Calculated properties

At the HSE06 level, a defect pair of the copper interstitial and carbon substituting for silicon in alpha-quartz SiO2 (remark: C_Si–Cu_i can rearrange into a lower defect) shows a M_tot (q = +2) of 1 μB, a M_tot (q = +1) of 0 μB and a M_tot (q = 0) of 1 μB.